When Al<sub>2</sub>BaSiS<sub>6</sub> in No. 1 is calculated with r²SCAN, the powder d<sub>eff</sub> is 6.29 pm/V, the maximum SHG coefficient d for parallel pump and harmonic polarizations is 9.51 pm/V and the Miller's delta is 0.129 pm/V.
We ran r²SCAN on ordered Mg<sub>0.75</sub>Zn<sub>0.25</sub>O in No. 215 and found that its powder d<sub>eff</sub> is 1.45 pm/V, its maximum SHG coefficient d for parallel pump and harmonic polarizations is 1.98 pm/V, its refr. index is 1.767 and its Miller's delta is 0.152 pm/V.
We ran r²SCAN on Ga<sub>9</sub>Tl<sub>3</sub>O<sub>2</sub>S<sub>13</sub> in No. 174 and found that its powder d<sub>eff</sub> is 5.11 pm/V, its maximum SHG coefficient d for parallel pump and harmonic polarizations is 7.41 pm/V and its Miller's delta is 0.057 pm/V.
We ran r²SCAN on SrAl12O19 in P63mc and found that its powder d<sub>eff</sub> is 0.08 pm/V, its maximum SHG coefficient d for parallel pump and harmonic polarizations is 0.14 pm/V and its Miller's delta is 0.009 pm/V.
When AlCaSiN<sub>3</sub> in No. 4 is calculated with r²SCAN, the powder d<sub>eff</sub> is 1.25 pm/V, the maximum SHG coefficient d for parallel pump and harmonic polarizations is 2.02 pm/V and the Miller's delta is 0.032 pm/V.
When SnMgAg<sub>2</sub>S<sub>4</sub> in No. 111 is calculated with r²SCAN, the powder d<sub>eff</sub> is 4.14 pm/V, the maximum SHG coefficient d for parallel pump and harmonic polarizations is 5.65 pm/V and the Miller's delta is 0.034 pm/V.
When SnIrV in No. 216 is calculated with r²SCAN, the powder d<sub>eff</sub> is 185 pm/V, the maximum SHG coefficient d for parallel pump and harmonic polarizations is 252 pm/V, the refr. index is 5.248 and the Miller's delta is 0.010 pm/V.
We ran r²SCAN on SrZnSnSe4 in Ama2 and found that its powder d<sub>eff</sub> is 23.7 pm/V, its maximum SHG coefficient d for parallel pump and harmonic polarizations is 34.5 pm/V and its Miller's delta is 0.176 pm/V.